| compound | space group | theory | polycrystalline longitudinal elastic wave velocity v_l [km/s] | shear sound speed (polycrystalline) [km/s] | Debye temperature from elastic wave velocities [K] | expt. |
|---|---|---|---|---|---|---|
| rock-salt lead(II) telluride | - | PET-OMAD-S (machine-learned potential) | 2.816 | 1.543 | 159.1 | longitudinal speed of sound 2910 m/s (300 K, ultrasonic pulse-echo), transverse speed of sound 1610 m/s (300 K, ultrasonic pulse-echo), Debye temperature 130 K (rock salt, 300 K) |
| VRuSi | F-43m | MACE-MPA-0 (machine-learned potential) | 6.443 | 3.012 | 401.4 | - |